First-principles data

When Yb6Ni3Al7O24 (I-43d) is calculated with r2SCAN+U (remark: the magnetic order is undecided), the net moment is 0.00 μB/formula unit. We ran r2SCAN+D4 on orthorhombic ClF$_4$P (Cmcm) and found that its net moment is 0.00 μB/formula unit. We ran HSE06 hybrid DFT on tetragonal AgMn$_2$Se$_4$Sn (I$\bar{4}$2m) (remark: doubtful: the cells may be in different spin or electronic states, so their differences needn't come from the stated change) and found that its net moment is 0.98 μB/formula unit. When Bi4Ti3O12 (I4/mmm) is calculated with r2SCAN meta-GGA, the net moment is 0.00 μB/formula unit. When rock salt MnS is calculated with LDA (VWN) (remark: not the ground state), the net moment is 4.35 μB/formula unit. When tetragonal Be$_3$TiV (P4/mmm) is calculated with r2SCAN meta-GGA, the net moment is 0.00 μB/formula unit. When hexagonal Cu$_3$FeY$_6$ (P$\bar{6}$) is calculated with GGA-PBEsol, the net moment is 0.42 μB/formula unit. When tetragonal EuNO$_2$Re (I4/mcm) is calculated with PBE+U (remark: another spin order may be lower), the net moment is 6.91 μB/formula unit. When SnGeTeSe (Pmc21) is calculated with optB86b-vdW, the net moment is 0.00 μB/formula unit. We ran r2SCAN meta-GGA on Ca4Cd3ZnHf8O24 (Pm) and found that its net moment is 0.00 μB/formula unit. When orthorhombic MnN$_2$Si (Pna2$_1$) is calculated with r2SCAN meta-GGA, the net moment is 0.00 μB/formula unit. When La2V2Ge3 (Pm) is calculated with r2SCAN meta-GGA, the net moment is 0.00 μB/formula unit.